CaZnFe4O8 (space group R3m) by r2SCAN meta-GGA => density 4.84 g/cm³, energy above competing phases 81 meV/atom, cohesive energy 5.05 eV/atom
LiGe2SbO6 (space group C2/c) by r²SCAN+rVV10 => density 5.05 g/cm³, energy above competing phases 40 meV/atom, cohesive energy 4.80 eV/atom
PrCuTe2 (space group P2_1/c) by GGA-PBE => density 6.85 g/cm³, energy above competing phases 33 meV/atom
TiVP (space group P-62m) by r2SCAN meta-GGA => density 5.26 g/cm³, energy above competing phases 69 meV/atom, cohesive energy 5.36 eV/atom, states at Fermi level 0.31 per eV per atom
Na7(HPO4)2(PO4) (space group Pmn2_1) by r2SCAN meta-GGA => density 2.37 g/cm³, cohesive energy 4.55 eV/atom
ZrBr (zirconium monobromide) (space group R-3m) by rev-vdW-DF2 => density 5.69 g/cm³, energy above competing phases -22 meV/atom, states at Fermi level 0.18 per eV per atom
Na2LiScH6 (space group R3) by r2SCAN meta-GGA => density 1.45 g/cm³, energy above competing phases 120 meV/atom, cohesive energy 2.51 eV/atom
ScNbC2 (space group P6_3/mmc) by r2SCAN meta-GGA => density 5.71 g/cm³, cohesive energy 7.05 eV/atom, states at Fermi level 0.16 per eV per atom
ordered Hf0.5Zr0.5FeH3 (space group Amm2) by r2SCAN meta-GGA => density 8.14 g/cm³, energy above competing phases 50 meV/atom, cohesive energy 3.88 eV/atom, states at Fermi level 0.24 per eV per atom
AgLa2O4 (space group I4/mmm) by r2SCAN meta-GGA => density 7.00 g/cm³, cohesive energy 5.89 eV/atom, states at Fermi level 0.078 per eV per atom
MoS2 (space group P31m) by GGA-PBE => density 4.25 g/cm³, energy above competing phases 215 meV/atom, cohesive energy 4.82 eV/atom [experiment: MoS2 (P63/mmc): cohesive energy 5.13 eV per atom (heats of formation); MoS2 (hexagonal, P63/mmc): density 5060 kg/m³ (298 K)]
MnF2 (manganese(II) fluoride) (space group P-31m) by r²SCAN+U+rVV10 => density 4.05 g/cm³, energy above competing phases 30 meV/atom [experiment: MnF2 (tetragonal, P42/mnm): density 3980 kg/m³, or 3.98 g/cm³ (298 K)]
NaTbW2O8 (space group P2) by r2SCAN meta-GGA => density 7.50 g/cm³
AsI2F3 (space group I-4) by r²SCAN+D4 => density 4.31 g/cm³, energy above competing phases 116 meV/atom
NaTlBr4 (space group I-42m) by r²SCAN+rVV10 => density 4.33 g/cm³, energy above competing phases 54 meV/atom, cohesive energy 2.50 eV/atom
LiRhSi2O6 (space group C2/c) by r²SCAN+rVV10 => density 4.21 g/cm³, energy above competing phases 28 meV/atom, cohesive energy 5.83 eV/atom